DFT results

With BEEF-vdW, we obtain for Co1 Ga1 Ge1 (Pnma) (-2.25% biaxial strain in the (001) plane, other dimensions held) a density of states N(E) averaged over approximately EF ± 0.4 eV of 0.623 states/eV per atom, an elastic strain energy of 11.19 meV atom⁻¹ and a mean in-plane normal stress in the tension-positive convention of -5.189 GPa.

Calculations on an antimony atom occupying a molybdenum lattice site (SbMo) in Ba1 Mo1 O3 (P63/mmc) (1 in 8) with HSE06 yield a density of states N(E) averaged over approximately EF ± 0.4 eV of 0.323 states/eV per atom.